First-principles data

Q: What does HSE give for Ga4 Hf1 O8 [C2/m, No. 12]?
A: The calculated smallest direct band-gap energy E_g,dir is 4.75 eV, the crystallographic density D_x is 6.37 g cm⁻³ and the energy relative to competing phases is 23 meV atom⁻¹.